{"compound": "BaPt₃", "space_group": "R-3m, rhombohedral", "method": "DFT-r2SCAN", "basal-plane ρe-ph at 300 K [micro-ohm cm]": 8.910, "phonon contribution to the c-axis resistivity at 300 K [micro-ohm cm]": 142.4, "λep": 0.341, "mean free path le of conduction electrons at 300 K [nm]": 11.45}
{"compound": "Mg₆Cu₂Pd", "space_group": "P-3m1, trigonal", "method": "DFT-r2SCAN", "basal-plane ρe-ph at 300 K [micro-ohm cm]": 5.415, "phonon contribution to the c-axis resistivity at 300 K [micro-ohm cm]": 6.638, "λep": 0.264, "mean free path le of conduction electrons at 300 K [nm]": 18.75}
{"compound": "Zr₂AuAl₂", "space_group": "P4/mbm, tetragonal", "method": "DFT-r2SCAN", "basal-plane ρe-ph at 300 K [micro-ohm cm]": 105.9, "phonon contribution to the c-axis resistivity at 300 K [micro-ohm cm]": 28.21, "λep": 0.275, "mean free path le of conduction electrons at 300 K [nm]": 7.279}